- Co₂AsO₃(AsO₄) in No. 146, nonmagnetic calculation: r²SCAN+U formation energy per atom -1.25 eV/atom
- TiBr in R-3m: r²SCAN+rVV10 sliding barrier ΔE_slide 1.11 meV Å⁻²
- SiC: 4H-SiC with 4 C added and 1 Si removed, in charge state −2, structure 0b1a32: PBEsol energy relative to the initial configuration -8.59 eV
- Ca₂TiReO₆ in No. 11: r2SCAN calculated minimum vertical gap between the valence and conduction bands 1.34 eV
- scheelite-type lead tungsten oxide in No. 88: r2SCAN self-trapping energy of the hole polaron 0.27 eV, STH level depth 1.02 eV
- InSbTe₃ in No. 160, freestanding sheet, layer count 1: PBE+D3(BJ) energy of cleavage 0.46 J/m2
- NbGeSb in No. 129: r2SCAN D_calc 8.30 g/cm^3, energy relative to competing phases -47 meV/atom, cohesive energy (E_coh) 4.64 eV/atom, DOS at EF 0.23 per eV per atom
- thorium oxide telluride in No. 129: r²SCAN+rVV10 D_calc 9.58 g/cm^3, energy relative to competing phases -97 meV/atom, cohesive energy (E_coh) 6.84 eV/atom [lab value: density 9.72 g/cm³ (PbFCl type, X-ray density, X-ray diffraction)]
- Cu₂MoRu in No. 123: PBEsol elastic stiffness constant C13 186.8 GPa, elastic stiffness constant C33 280.3 GPa, elastic stiffness constant C44 136.0 GPa, Drude ħω_p (rms average over x, y and z) 5.980 eV, Drude ħω_p (ab-plane component) 7.094 eV, free-carrier plasma energy in the c direction 2.572 eV
- WTiN in R3m: SevenNet-l3i5 (machine-learned potential) lowest zone-centre optic mode frequency (negative when imaginary) 131.4 cm-1
- BaBeS₂ in No. 122: r2SCAN magnetic moment per atom 0.00 μB per atom
- CaCu₂Si₂ in No. 139: r2SCAN D_calc 4.62 g/cm^3, DOS at EF 0.29 per eV per atom
- Ga₂NP in No. 115: PET-OMAD-S (machine-learned potential) formation energy per atom -0.29 eV/atom
- AlN in F-43m, neutral N interstitial, 32-atom cell: HSE06@PBE calculated highest occupied to lowest unoccupied eigenvalue gap 1.753 eV, net spin magnetic moment per cell 1 μ_B, maximum local spin moment 0.235 μ_B
- CsAu(IO₃)₄ in No. 5: PBEsol D_calc 5.58 g/cm^3
- NbMo2ReS8 in P-6m2: revPBE calculated E_gap 0.00 eV
- ditantalum pentoxide in No. 65, Zr_Ta defect, 1/8 substitution: PBE unit-cell edge length a 3.893 Å, lattice constant b 13.23 Å, unit-cell parameter c 3.909 Å, average nearest-neighbor distance at the 6-coordinate dopant site 2.100 Å, relative change in volume per atom 1.632 %
- Mg₂Ag₂SbAs in No. 115: PBEsol D_calc 6.012 g/cm^3, average nearest-neighbor distance 2.733 Å, Sb–neighbour distance averaged over the 4 closest atoms 2.782 Å, As–neighbour distance averaged over the 4 closest atoms 2.708 Å
- SrIr₂GeAs in No. 107: r2SCAN magnetic moment per atom 0.00 μB per atom
- RbHg₂F₃ in No. 123: HSE06 calculated E_gap 1.74 eV
- Rh₂NbGa in No. 225: PBE D_calc 10.04 g/cm^3, cohesive energy (E_coh) 5.76 eV/atom, DOS at EF 1.49 per eV per atom
- Dy₂CuO₄ in No. 139: r2SCAN D_calc 8.77 g/cm^3, energy relative to competing phases 20 meV/atom
- cuprous azide in No. 141: r2SCAN magnetic moment per atom 0.00 μB per atom
- silver(I) cyanide in No. 160: HSE06 calculated minimum vertical gap between the valence and conduction bands 4.68 eV